DFT results

formula & symmetry & functional & result \\
\hline
ordered PbS0.5Te0.5 & No. 6 & PET-OMAD-S (machine-learned potential) & unit cell volume (4 atoms) 123.9 Å³ \\
Au2LuPd2 & No. 65 & r2SCAN & volume of the conventional unit cell (Z = 4) 346.2 Å³ \\
AlBrSe2Tl2 & No. 119 & r²SCAN+rVV10 & unit cell volume (12 atoms) 327.7 Å³ \\
Bi16Cu4Li6Mg5Ni14 & No. 166 & r²SCAN+rVV10 & conventional cell volume (hexagonal axes) 2604 Å³; number of formula units Z 3; volume per atom 19.29 Å³ \\
Al3As3GaSb & No. 156 & GFN1-xTB (tight binding) & volume of the conventional unit cell 185.5 Å³; number of formula units Z 1 \\
yttrium oxyorthogermanate (Y2GeO5) & No. 15 & r2SCAN & unit cell volume 903.7 Å³; number of atoms in the cell 64; volume per atom 14.12 Å³ \\
alpha-strontium phosphate & No. 166 & PBE0 & unit cell volume (hexagonal axes) 501.1 Å³; number of atoms in the cell 39 \\
ThTeS & R3m & HSE06+D3 & cell volume V (hexagonal axes) 270.9 Å³; number of atoms in the cell 9 \\
CdTe3Zn2 & No. 156 & LDA & volume of the conventional unit cell (Z = 1) 176.0 Å³ \\
As3Be4Cs & No. 123 & PBEsol & cell volume (Z = 1) 146.4 Å³ \\
MoPReSb3 & No. 8 & PBEsol & cell volume (12 atoms) 227.6 Å³ \\
Hf2Se6Ti & No. 164 & PBE+D3(BJ) & volume of the unit cell (9 atoms) 207.2 Å³; volume per atom 23.02 Å³ \\
Ni4TaV3 & No. 25 & r2SCAN & unit-cell volume 99.78 Å³; number of atoms in the cell 8; volume per atom 12.47 Å³ \\
Cd3PbTe4 & No. 160 & r2SCAN & cell volume (hexagonal axes) 913.3 Å³; number of atoms in the cell 24; volume per atom 38.05 Å³ \\
FLi2 & No. 164 & PET-MAD-S 1.6 (machine-learned potential) & cell volume (3 atoms) 35.06 Å³; volume per atom 11.69 Å³ \\
MoFe2Co2 & P-1 & r2SCAN & cell volume V (5 atoms) 61.26 Å³; volume per atom 12.25 Å³ \\
NRu4 & No. 221 & PBEsol & unit-cell volume 61.28 Å³; number of formula units Z 1 \\
Ba2O6TiZr & No. 225 & PBEsol & cell volume V (40 atoms) 539.8 Å³ \\
Hf3In2Ir2MgNi & No. 38 & HSE12s & volume of the unit cell 322.3 Å³; number of formula units Z 2 \\
Co2FeGa4 & No. 139 & SevenNet-l3i5 (machine-learned potential) & volume of the conventional unit cell (14 atoms) 186.0 Å³ \\
AgCoS2 & No. 166 & r²SCAN+rVV10 & conventional cell volume (hexagonal axes) 203.0 Å³; number of atoms in the cell 12 \\
AlBiBrS4Sb & No. 8 & LDA & cell volume (Z = 2) 352.5 Å³ \\
Na2PaNpN4 & P2/m & r2SCAN & cell volume V (Z = 1) 122.0 Å³ \\
N6TbTi4 & No. 63 & PBEsol & unit cell volume 454.1 Å³; number of atoms in the cell 44; volume per atom 10.32 Å³ \\